Calculated properties

wurtzite ZnSe [P63mc] by GGA-PBEsol => cell volume V 89.24 Å³, number of atoms in the cell 4, volume per atom 22.31 Å³
NeIn [P-3m1, trigonal] by rev-vdW-DF2 => cell volume V 164.0 Å³, number of formula units Z 3, volume per atom 27.33 Å³
CuGaSeTe [I212121] by HISS => cell volume V 392.1 Å³, number of atoms in the cell 16
KCsS [R-3m, rhombohedral] by PBEsol+D3(BJ) => cell volume V (hexagonal axes, Z = 6) 644.2 Å³
HgIn4P4S [R3m] by r2SCAN+rVV10 => cell volume V (hexagonal axes, 30 atoms) 765.3 Å³, volume per atom 25.51 Å³
InAl2Ga3Sb6 [Cm, monoclinic] by MACE-MPA-0 (machine-learned potential) => cell volume V 597.1 Å³, number of formula units Z 2
InCl [Cmcm, orthorhombic] by HSE06+D3 => cell volume V (Z = 4) 224.6 Å³
Al2BAs3 [I-4m2] by GGA-PBE => cell volume V (12 atoms) 242.8 Å³
In5AgTe8 [P-42m, tetragonal] by PET-MAD-S 1.6 (machine-learned potential) => cell volume V (Z = 1) 499.5 Å³, volume per atom 35.68 Å³
Hf2ZrSe6 [P-3m1] by PET-OMAD-S+D3(BJ) (machine-learned potential) => cell volume V 202.8 Å³, number of formula units Z 1
Rb2ZnCl4 [I4/mmm] by PBEsol+D3(BJ) => cell volume V (Z = 2) 368.4 Å³
ZrCdNAs [R-3m] by GGA-PBEsol => cell volume V (hexagonal axes) 415.1 Å³, number of formula units Z 6
Ge4Se3S [P-1, triclinic] by rev-vdW-DF2 => cell volume V 365.9 Å³, number of atoms in the cell 16, volume per atom 22.87 Å³
PtRhLaSi2 [P4/nmm, tetragonal] by r²SCAN => cell volume V (Z = 2) 178.8 Å³
Co2BaSi [P63/mmc, hexagonal] by r²SCAN (remark: doubtful) => cell volume V 166.8 Å³, number of atoms in the cell 8, volume per atom 20.85 Å³
zinc-blende GaAs [F-43m, cubic] by GGA-PBEsol => cell volume V (Z = 4) 181.6 Å³
4H-Ge [P63/mmc] by r²SCAN => cell volume V 182.6 Å³, number of atoms in the cell 8
MoBr6 [Im-3m, cubic] by LDA => cell volume V 519.6 Å³, number of atoms in the cell 14, volume per atom 37.11 Å³
Ni2BaAs2 [C2/m, monoclinic] by PET-OMat-S (machine-learned potential) => cell volume V 204.2 Å³, number of atoms in the cell 10
Ga4CdSb4S [R3m, rhombohedral] by HSE => cell volume V (hexagonal axes) 850.2 Å³, number of formula units Z 3
C11H13ClF3N3O4S3 [Cc, monoclinic] by r2SCAN+rVV10 => cell volume V (152 atoms) 1642 Å³
Zn3Ni6V2Ta [Cmmm, orthorhombic] by HSE => cell volume V (24 atoms) 289.7 Å³, volume per atom 12.07 Å³
SnSiO4 [I41/a] by GGA-PBEsol => cell volume V 234.7 Å³, number of atoms in the cell 24
NbCsSe3 [Cmc21, orthorhombic] by r2SCAN+rVV10 => cell volume V 603.6 Å³, number of atoms in the cell 20
Tl3Rb6As2P [C2, monoclinic] by MACE-MPA-0+D3(BJ) (machine-learned potential) => cell volume V 897.1 Å³, number of formula units Z 2
Sr2Fe2O5 [Fdd2] by r2SCAN+U => cell volume V 1018 Å³, number of atoms in the cell 72, volume per atom 14.14 Å³
Al2CuAu [P-3m1, trigonal] by EAM (force field) => cell volume V (Z = 1) 72.50 Å³, volume per atom 18.13 Å³
perovskite NiKF3 by PBE+U => cell volume V 66.34 Å³, number of formula units Z 1
CrCl2 [Pnnm, orthorhombic] by MACE-MPA-0 (a learned potential that was trained on PBE), at its own relaxed structure and not DFT's => cell volume V (Z = 2) 157.6 Å³
Al4TiSnO10 [Amm2] by PBE0-1/3 => cell volume V (32 atoms) 332.5 Å³
AlCuTiPt [P42/mmc, tetragonal] by HISS (remark: doubtful) => cell volume V 113.2 Å³, number of atoms in the cell 8
Au2ZnSiTe4 [I-42m] by OFR2 => cell volume V (16 atoms) 460.7 Å³, volume per atom 28.79 Å³